Calculated properties

r2SCAN+rVV10+SOC run on FeAl6 in Cmcm, germanium substituting for aluminum (site 2 of 3), sublattice concentration 1/24 (remark: doubtful: it includes the strain energy of another functional's geometry) finished: ΔE_sub = 0.70 eV
r2SCAN with HSE06 band edges run on scheelite-type CaZnF4, calcium vacancy finished: (0/2-) defect level above the top of the valence band = 1.14 eV, (0/2-) defect level below the bottom of the conduction band = 6.61 eV
DFT (r2SCAN) run on Ag2ZnGa in Fm-3m finished: DOS at E_F = 0.19 per eV per atom
SCAN+rVV10 run on MgAl2O4 in Cmcm, Nb substituting for Mg, 1 in 10 finished: net magnetic moment of the simulation cell (spin only) = 0.999 μB, largest single-site spin moment (m_max) = 0.741 μB
DFT (r2SCAN) run on ScRuRhIn in Pmmm finished: mean imaginary dielectric constant ε₂ due to interband transitions at wavelengths of 800 to 2500 nm = 22
DFT (r2SCAN) run on chalcopyrite copper aluminium disulphide, neutral sulfur vacancy, S-rich chemical potentials finished: E_form = 3.70 eV
DFT (r2SCAN) run on Mo3Rh2N in P4_132 finished: colour parameter L* = 86, CIELAB a* (+ red, − green) = 0.00, b* = 1, chroma C* = 2
DFT (r2SCAN) run on MnPdAuAl in F-43m finished: density of states at the Fermi level with spin-orbit coupling = 0.36 per eV per atom
MGGAC run on Ti4PtGa in I422 finished: calculated band-gap energy = 0.00 eV
HSE06+D3 run on C6H6O4 in P21 finished: calculated minimum vertical band gap = 4.835 eV
r2SCAN+rVV10 run on Cd4SiSe6 in Cc finished: electron effective mass m* = 0.16 m₀
HSE06 with spin–orbit coupling run on CsGaS2-mC16, electrons in the conduction band finished: Seebeck coefficient S at T = 900 K and doping concentration 1e+18 cm⁻³ = -712 uV/K, Seebeck coefficient S at T = 900 K and doping concentration 1e+19 cm⁻³ = -514 uV/K, Seebeck coefficient S at T = 900 K and doping concentration 1e+20 cm⁻³ = -320 uV/K
DFT (r2SCAN) run on Zr4Co7Ge3Si3 in R3m, neutral cobalt vacancy (6-fold site), 34 atoms per supercell finished: average outward relaxation of the first-neighbor shell around the defect = 0.035 Å, largest host-atom relaxation distance = 0.063 Å
DFT (r2SCAN) run on Ti3P-type Nb3Si in P4_2/n finished: PDOS(E_F) of niobium 4d orbitals per eV per atom of Nb = 0.68, PDOS(E_F) of silicon 3p orbitals per eV per atom of Si = 0.10
DFT (r2SCAN) run on SrMg2InGe(103) surface in I4mm, Mg termination above Ge and, on the other side, Mg termination above In finished: mean surface excess energy per unit area = 0.72 J/m², average of the principal surface stresses (mean of both faces, tension positive) = 0.9 N/m
DFT (r2SCAN) run on Ag5BrCl5 in C2/m finished: spectral width of the hyperbolic regime = 1.35 eV, mean imaginary dielectric constant ε₂ due to interband transitions at wavelengths of 800 to 2500 nm = 3.2
DFT (PBEsol) run on IrPS in P2_13 finished: min. optical phonon freq. at Γ (imag. as negative) = 138.7 cm⁻¹, mean high-frequency relative permittivity = 14.40, mean long-wavelength refractive index = 3.795, double refraction (n_e − n_o) = 0.000
PET-OMat-S (machine-learned potential) run on CaCd2Zn2Te5 in R3m finished: min. optical phonon freq. at Γ (imag. as negative) = 11.69 cm⁻¹
DFT (r2SCAN) run on amorphous Ta39Al37Zr24 oxide (remark: a learned potential made the glass) finished: static dielectric constant = 14.410
HSE06 with spin–orbit coupling run on 2H-copper(I) aluminate in P6_3/mmc, hole transport finished: Seebeck coefficient S at T = 600 K and doping concentration 1e+18 cm⁻³ = 885 uV/K, Seebeck coefficient S at T = 600 K and doping concentration 1e+19 cm⁻³ = 687 uV/K, Seebeck coefficient S at T = 600 K and doping concentration 1e+20 cm⁻³ = 488 uV/K, Seebeck coefficient S at T = 600 K and doping concentration 1e+21 cm⁻³ = 288 uV/K
DFT (r2SCAN) run on Heusler Co2TiAl finished: elongation of the equilibrium crystal shape = 1, flatness of the equilibrium crystal shape = 1, Wulff-averaged surface energy = 2.621 J/m², energy of formation of a 5 nm nanocrystal = -0.348 eV per atom, sphericity of the Wulff shape = 0.94
r2SCAN+rVV10 run on LiCrGe2O6(010) surface in C2/c, film thickness 8.5 Å finished: net magnetization = 0.30 μ_B/atom
HSE06 with spin–orbit coupling run on KYSiS4 in P2_1, electrons in the conduction band finished: Seebeck coefficient S at T = 900 K and doping concentration 1e+18 cm⁻³ = -678 uV/K, Seebeck coefficient S at T = 900 K and doping concentration 1e+19 cm⁻³ = -480 uV/K, Seebeck coefficient S at T = 900 K and doping concentration 1e+20 cm⁻³ = -282 uV/K, Seebeck coefficient S at T = 900 K and doping concentration 1e+21 cm⁻³ = -98 uV/K
r2SCAN+rVV10 run on glassy Ge47Se53 (at.%) (remark: a learned potential made the glass; this method failed its lab check; its conductivities tend to be low) finished: Allen–Feldman κ at 100 K = 0.173 W/(m K), Allen–Feldman κ at 150 K = 0.186 W/(m K), Allen–Feldman κ at 200 K = 0.192 W/(m K), Allen–Feldman κ at 250 K = 0.194 W/(m K), Allen–Feldman κ at 400 K = 0.197 W/(m K), Allen–Feldman κ at 500 K = 0.198 W/(m K)
DFT (r2SCAN) run on Sc3MgPt2 in P4/mmm finished: DOS at E_F = 0.56 per eV per atom
DFT (r2SCAN) run on Zr3Pt3Ge2C in I-4m2 finished: calculated minimum vertical band gap = 0.531 eV
r2SCAN with HSE06 band edges run on half-Heusler HfCoSb in F-43m, Hf vacancy finished: N_unpaired (q = +1) = 1, N_unpaired (q = 0) = 2, N_unpaired (q = -1) = 3, N_unpaired (q = -2) = 2, N_unpaired (q = -3) = 1, N_unpaired (q = -4) = 0.00
r2SCAN+rVV10 with HSE06 band edges run on P-43n Ag3PO4(110) on Fd-3m CoCr2O4(110) finished: valence-band edge of Ag3PO4 above that of CoCr2O4 = 0.952 eV, conduction-band edge of Ag3PO4 above that of CoCr2O4 = -1.13 eV
r2SCAN+rVV10 run on MgGa2Te2Se2 in P1 finished: bulk modulus K = 35 GPa
r2SCAN+U run on Tl2PbUBr8 in P-1 finished: on-site magnetic moment m_U = 1.96 μB
DFT (r2SCAN) run on LiCuBe4 in F-43m finished: elastic shear modulus = 120 GPa, modulus of elasticity in tension = 261 GPa
r2SCAN+U run on Fe6O7F5 in Pm finished: net magnetization = 0.06 μ_B/atom